With r²SCAN, we obtain for Th2AmO6 [P-3m1] a mean Bader charge (Th) of 2.77 e, a mean Bader charge (Am) of 2.41 e and a mean Bader charge (O) of -1.33 e.
Calculations on rhombohedral ZrNiF6 [#148] with r2SCAN+U yield an electrons per atom (filled shells, Ni 3d) of 8.1, a band centre from the valence band top (filled shells, Ni 3d) of -1.29 eV, an electrons per atom (filled shells, Zr 4d) of 1.5, a band centre from the valence band top (filled shells, Zr 4d) of -3.74 eV, an electrons per atom (filled shells, F 2p) of 5.6 and a band centre from the valence band top (filled shells, F 2p) of -2.79 eV.